Computed values

r²SCAN run on Gd₅O₄(SeO₃)₂Br₃ in C2/m finished: volumetric mass density = 6.44 g/cm^3, signed distance to the hull of all other phases (positive above) = -2 meV atom⁻¹, E_coh = 5.57 eV atom⁻¹
r²SCAN run on SrHgSn in P6₃mc finished: volumetric mass density = 7.69 g/cm^3, signed distance to the hull of all other phases (positive above) = -33 meV atom⁻¹, E_coh = 2.48 eV atom⁻¹, density of states at the Fermi energy = 0.08 per eV per atom
r²SCAN+rVV10 run on Na₂InAlTe₄ in I4̄ finished: volumetric mass density = 4.14 g/cm^3, signed distance to the hull of all other phases (positive above) = 15 meV atom⁻¹, E_coh = 3.09 eV atom⁻¹
r²SCAN+rVV10 run on BiFeO₃ (bismuth ferrite) in Pcca finished: volumetric mass density = 6.42 g/cm^3, signed distance to the hull of all other phases (positive above) = 230 meV atom⁻¹, E_coh = 4.52 eV atom⁻¹; vs experimental value: BiFeO3 (R3c): density 8.4 g/cm³
r²SCAN run on Na₂W₃O₁₀ in I4/mmm finished: volumetric mass density = 6.90 g/cm^3, signed distance to the hull of all other phases (positive above) = 70 meV atom⁻¹, E_coh = 5.90 eV atom⁻¹
HSE06+D3 run on MnCuP in P4/nmm finished: volumetric mass density = 6.11 g/cm^3
r²SCAN+rVV10 run on CsCuSe in Cmcm finished: volumetric mass density = 4.30 g/cm^3, signed distance to the hull of all other phases (positive above) = -18 meV atom⁻¹, E_coh = 3.37 eV atom⁻¹
r²SCAN+rVV10 run on NbNTe in P4/nmm finished: volumetric mass density = 6.87 g/cm^3, signed distance to the hull of all other phases (positive above) = 189 meV atom⁻¹, E_coh = 5.44 eV atom⁻¹, density of states at the Fermi energy = 0.50 per eV per atom
PBEsol run on Hf₂TiTaN₄ in I4̄m2 finished: volumetric mass density = 12.47 g/cm^3, average nearest-neighbor distance ⟨d_NN⟩ = 2.186 Å, lattice parameter a = 4.408 Å, lattice parameter c = 8.796 Å, average distance from the Ta site to its 6 nearest neighbors = 2.201 Å
r²SCAN run on CrCoB₈ in P2/m, spin polarisation off finished: volumetric mass density = 4.54 g/cm^3, E_coh = 5.92 eV atom⁻¹, density of states at the Fermi energy = 0.35 per eV per atom
r²SCAN run on K₂CaSi₄ in R3m finished: volumetric mass density = 2.00 g/cm^3, signed distance to the hull of all other phases (positive above) = 103 meV atom⁻¹, E_coh = 3.37 eV atom⁻¹
r²SCAN+rVV10 run on Cs3Zr2Br9 in R3m finished: volumetric mass density = 4.52 g/cm^3, signed distance to the hull of all other phases (positive above) = 5 meV atom⁻¹, E_coh = 3.83 eV atom⁻¹
r²SCAN run on YbAl2ThO6 in Pmn21 finished: volumetric mass density = 8.75 g/cm^3, signed distance to the hull of all other phases (positive above) = 42 meV atom⁻¹, E_coh = 6.74 eV atom⁻¹
r²SCAN run on BaAu₂Sc₂O₅ in P4/mmm finished: volumetric mass density = 7.88 g/cm^3, signed distance to the hull of all other phases (positive above) = 106 meV atom⁻¹, E_coh = 5.62 eV atom⁻¹, density of states at the Fermi energy = 0.03 per eV per atom
r²SCAN+U run on LaBi₃Fe₄O₁₂ in R3c finished: volumetric mass density = 7.90 g/cm^3, signed distance to the hull of all other phases (positive above) = 12 meV atom⁻¹
r²SCAN+rVV10 run on CsTlO in C2/m finished: volumetric mass density = 7.13 g/cm^3, signed distance to the hull of all other phases (positive above) = -98 meV atom⁻¹, E_coh = 3.13 eV atom⁻¹